Calculated properties

We ran r²SCAN on K4SrSi3O9 (space group Ama2) (remark: signs depend on the cell's orientation) and found that its second harmonic generation (SHG) coefficient d33 is -0.18 pm/V, its second harmonic generation (SHG) coefficient d32 is -0.16 pm/V and its second harmonic generation (SHG) coefficient d31 is 0.09 pm/V.
We ran r²SCAN on Ag2CuAl4 (space group R3m) (-3% biaxial strain in the (0001) plane, other dimensions held) (remark: doubtful) and found that its mean density of states in a window of roughly ±0.2 eV centred on EF is 0.257 states/eV per atom.
When TiGe (space group No. 62) is calculated with r²SCAN, the formation energy per atom is -0.6 eV per atom.
When Y2SrS4 (space group No. 62) is calculated with r²SCAN shifted to the HSE06 gap, the threshold energy for direct absorption of 1 per micrometer is 3.48 eV, the theoretical absorption edge offset above Eg is 0.72 eV, the threshold energy for direct absorption of 10 per micrometer is 4.05 eV, the direct-transition absorption coefficient α(589 nm) is 0.00 per μm and the theoretical maximum power conversion efficiency of a 0.5 μm thick solar cell from direct absorption is 1.7 %.